| Formula | Space group | System | Method | Remark | Heat of formation [eV atom⁻¹] |
|---|---|---|---|---|---|
| Sc3HfC2S2 | P3m1, trigonal | - | DFT-r2SCAN | - | -1.5 |
| Ni6GeAsP | P-62c, hexagonal | - | DFT-r2SCAN | - | -0.3 |
| Cd2Hg4STe5 | P3m1 | - | AM05 | doubtful: it includes the strain energy of another functional's geometry | -0.2 |
| FePdTeO6 | P4_2nm, tetragonal | - | r2SCAN+U | - | -1.1 |
| Ag2CrO2(PO4) | C2/m, monoclinic | - | r2SCAN+U | - | -1.6 |
| delafossite copper(I) gallium oxide | R-3m, rhombohedral | - | RPBE | - | -1.2 |
| BaYCuSe3 | P21/m | - | DFT-HSE06 | - | -1.8 |
| Ta2WNi | P4/mmm, tetragonal | - | RPA@r2SCAN | - | -0.1 |
| chromous phosphate (Cr3(PO4)2) | P-1, triclinic | - | r2SCAN+U | - | -2.3 |
| Ca4P | Pm-3m, cubic | - | r2SCAN+rVV10 | - | -0.6 |
| Tl3Bi3ZrSe8 | R-3m, rhombohedral | - | r2SCAN+rVV10 | - | -0.7 |
| InGa5N6 | Pmc2_1, orthorhombic | - | DFT-r2SCAN | - | -0.5 |
| Mg2NiCu | P4/mmm, tetragonal | - | DFT-r2SCAN | - | -0.1 |
| RbInBr2 | Pnma, orthorhombic | - | HSE06+D3 | - | -1.3 |
| LaY2AlN | P4/mmm, tetragonal | - | DFT-r2SCAN | - | -1.0 |
| Y2AsPO6 | R3m, rhombohedral | - | MACE-MPA-0+D3(BJ) (machine-learned potential) | - | -2.7 |
| Ni3Ga7 | Im-3m, cubic | - | DFT-r2SCAN | - | -0.3 |
| Y3ZnCd2In6 | C2/m, monoclinic | - | DFT-PBEsol | - | -0.4 |
| CsRbCu4Cl4I2 | Pm | - | DFT-r2SCAN | - | -1.1 |
| ordered Ta0.5Nb0.5S2 | R3m, rhombohedral | superlattice, 2/2 stacking | rVV10 | - | -1.1 |
| LaIn2S4 | Cmcm, orthorhombic | - | DFT-r2SCAN | - | -1.3 |
| Cs2Cr2UO9(NO3)2 | P-1 | - | DFT-r2SCAN | - | -1.7 |
| MgCr2Te4 | Fd-3m, cubic | - | HSE06+D3 | - | -0.7 |
| ScPt5Zn4 | P4/mmm | - | r2SCAN+SOC | doubtful: it includes the strain energy of another functional's geometry | -0.7 |